DFT results

At the SevenNet-0 (machine-learned potential) level, CaPdGa₂Ge in I4mm shows a volume of the unit cell (Z = 2) of 198.4 Å³ and a volume per atom of 19.84 Å³.

According to BEEF-vdW, Pt₂Co₅Al₇ in P2/m has a volume of the unit cell (14 atoms) of 176.8 Å³.

According to PBE, Ca₂HfZrS₆ in R3 has a volume of the unit cell (hexagonal axes) of 717.4 Å³ and a number of formula units Z of 3.

According to r2SCAN+rVV10, TlMnF6 in R-3 has a volume of the unit cell (hexagonal axes) of 323.3 Å³ and a number of formula units Z of 3.

According to r2SCAN, Nd₂Hg₇ in P3̄m1 has a volume of the unit cell of 220.4 Å³ and a number of atoms in the cell of 9.

According to MACE-MPA-0 (machine-learned potential), Pb4SSe2Te in Pmm2 has a volume of the unit cell of 249.8 Å³ and a number of formula units Z of 1.

According to r2SCAN, K₄CaSnSe₂Te₂ in Pm has a volume of the unit cell (Z = 1) of 412.0 Å³.

At the PBE level, Ni4Zn in R-3m shows a volume of the unit cell (hexagonal axes) of 170.4 Å³, a number of atoms in the cell of 15 and a volume per atom of 11.36 Å³.